Computed values

* Sr2MgPd3Al4 (P-4m2): r2SCAN meta-GGA permittivity at 633 nm (ε1) -13, permittivity at 633 nm (ε2) 8.2
* ordered Mg0.75Zn0.25Te (P-43m): HISS calculated band gap 3.12 eV
* CaCoP4O12 (C2/c): r2SCAN+U formation energy -2.53 eV/atom
* GdAs (Fm-3m): r2SCAN+rVV10 elastic constant (C11) 195 GPa, elastic constant (C12) 22.9 GPa, elastic constant (C44) 41.5 GPa
* Mg4AuIn (Pmmm): r2SCAN meta-GGA unscreened plasma energy of free electrons 6.08 eV, least unscreened plasma energy over polarisations 5.68 eV, lowest plasmon 10.23 eV, plasmonic quality −ε1/ε2 at 633 nm 0.21, sunlight absorbed by an opaque piece 29 %, daylight through a 10 nm film 16 %
* KCuO (I4/mmm), +1.5% biaxial strain in the (001) plane: HSE06 hybrid DFT strain normal to the (001) plane -0.920 %
* SeS (selenium monosulfide) (P1): r2SCAN+rVV10 and r2SCAN (remark: signs depend on the cell's orientation) piezoelectric stress coefficient (e31) -0.01 C/m², piezoelectric stress coefficient (e32) 0.00 C/m², piezoelectric stress coefficient (e33) 0.00 C/m², piezoelectric stress coefficient (e34) -0.05 C/m², piezoelectric stress coefficient (e35) -0.10 C/m², piezoelectric stress coefficient (e36) -0.01 C/m²
* SrIn2As2 (P63/mmc): PBE+D3 bulk modulus 48 GPa